Compound  Space group  Method  Result
SrMgFeH₆  F4̄3m  DFT (PBE)  unit cell volume 341.8 Å³; number of formula units Z 4
CsRbMg2Bi2  P4mm  DFT (PBEsol)  unit cell volume 218.4 Å³; number of atoms in the cell 6